Computed values

Crystal, Space group, Method, Remark, Result
NbAu5, Cmmm, r2SCAN+SOC, -, volume of the unit cell 209.8 Å³; number of atoms in the cell 12
rhombohedral RbNi2GeO7As, #148, r2SCAN+U+rVV10, -, conventional cell volume (hexagonal axes) 921.6 Å³; number of formula units Z 6
monoclinic Ca11BaSi4Se10, #11, r2SCANh, -, unit cell volume 1374 Å³; number of formula units Z 2
SrPb, Cmcm, PBE, -, volume of the conventional unit cell 299.4 Å³; number of formula units Z 4
triclinic Ni5Ca2O12, #2, r2SCAN+U, -, unit cell volume (19 atoms) 213.0 Å³
tetragonal Ba5Si3, #140, PBE, -, volume of the conventional unit cell 1209 Å³; number of atoms in the cell 32
trigonal AlGa17Ca18Se18S27, #156, vdW-DF-cx, -, unit cell volume (Z = 1) 1939 Å³; volume per atom 23.94 Å³
rhombohedral HgZrSe2, #160, PET-MAD-S 1.6 (machine-learned potential), -, cell volume V (hexagonal axes) 349.3 Å³; number of formula units Z 3; volume per atom 29.11 Å³
monoclinic Sn3Pb3SeS5, #8, r2SCAN, -, unit cell volume (Z = 2) 660.1 Å³
FeCoGa2, C2/m, r2SCAN+rVV10, doubtful: it relaxed to a cell whose proportions differ from the given one's by over 8%, unit cell volume (8 atoms) 96.79 Å³; volume per atom 12.10 Å³
Mg3HgTe3Se, R3m, mBEEF, -, volume of the unit cell (hexagonal axes) 776.4 Å³; number of atoms in the cell 24
monoclinic RuCo2BaO5, #8, r2SCAN+U, -, volume of the conventional unit cell (Z = 12) 1415 Å³
monoclinic NiCo3GeSi3, #6, SevenNet-l3i5 (machine-learned potential), doubtful: it relaxed to a cell whose proportions differ from the given one's by over 8%, volume of the conventional unit cell (Z = 1) 97.26 Å³; volume per atom 12.16 Å³
hexagonal BaLiAs, #187, RPBE, -, unit cell volume (3 atoms) 86.49 Å³
rhombohedral C4Cl3CoO4Ge, #146, optB88-vdW, -, "unit cell volume (hexagonal axes, 39 atoms) 730.9 Å³"
monoclinic HgAg2SiS3Se, #8, SOGGA, -, conventional cell volume (16 atoms) 352.6 Å³; volume per atom 22.04 Å³